Simulation summary

compound  space group  functional  result
cubic Y₂₇SbN₂₆  Fm3̄m, cubic  HSE06  unit cell volume 3257 Å³; number of atoms in the cell 216
orthorhombic NbHf₂TiS₈  Cmm2, orthorhombic  PBEsol  unit cell volume (Z = 2) 497.0 Å³; volume per atom 20.71 Å³
B20 MnSi  P2₁3, cubic  r²SCAN  unit cell volume 94.64 Å³; number of atoms in the cell 8; volume per atom 11.83 Å³
BaCu4As2  R-3m  r2SCAN+rVV10  volume of the conventional unit cell (hexagonal axes) 369.6 Å³; number of formula units Z 3
orthorhombic ReP₃  Pnma, orthorhombic  r²SCAN  unit cell volume (16 atoms) 248.3 Å³
hexagonal La₂Br₃I₃  P6̄, hexagonal  PBE  unit cell volume (8 atoms) 290.6 Å³
trigonal VNbN₂  P3m1, trigonal  PET-MAD-S 1.6 (machine-learned potential)  cell volume (Z = 1) 47.29 Å³
hexagonal GaPt₂Ti  P6₃/mmc, hexagonal  HSE06  unit-cell volume (Z = 2) 127.3 Å³